[HSE06] orthorhombic Mg14MnVO16 in Pmmm, No. 47: sizes of the largest moments within atomic spheres (Mn) = 4.15 μB, sizes of the largest moments within atomic spheres (V) = 2.17 μB
[r2SCAN] (01-18) rhombohedral NdPaC2 surface in R-3m, No. 166: surface energy = 1.42 J/m2
[HSE06 + spin-orbit coupling] Mg3(BO3)(OH)3 in P63/m, holes (remark: The holes are so heavy that they may hop rather than move in bands, which the calculation assumes): Seebeck coefficient at 900 K (doping 1e+18 per cm³) = 922 μV/K, Seebeck coefficient at 900 K (doping 1e+19 per cm³) = 724 μV/K, Seebeck coefficient at 900 K (doping 1e+20 per cm³) = 525 μV/K, Seebeck coefficient at 900 K (doping 1e+21 per cm³) = 325 μV/K
[r2SCAN] orthorhombic YFe2Al10 in Cmcm, No. 63: shear modulus = 76 GPa, Young's modulus = 182 GPa
[r2SCAN] NaCa3B8C12 in Pmm2: magnetic moment = 0.00 μB/atom
[r2SCAN] tetragonal Mg2Ni5GeB2 in P4/mbm, No. 127: field gradient Vzz (Mg) = 1.05 ×10²¹ V/m², field gradient's asymmetry (Mg) = 0.03, quadrupole coupling size (Mg) = 5.04 MHz, highest NQR line (Mg) = 1.51 MHz, field gradient Vzz (Ge) = 6.48 ×10²¹ V/m², field gradient's asymmetry (Ge) = 0.00
[r2SCAN+rVV10] triclinic C8H14O4 in P1, No. 1: energy above hull = 111 meV/atom, cohesive energy = 4.52 eV/atom, density = 1.40 g/cm³
[HSE06] AlSiO glass (atomic ratio Al:Si:O = 25:12.5:62.5), point defect Na(i), arithmetic mean over sites (remark: this method failed its lab check; a learned potential made the glass; HSE06 spreads holes too much in silica; the carrier often lies away from the defect): transition level above valence band (+1/0) = 5.29 eV, transition level below conduction band (+1/0) = 0.45 eV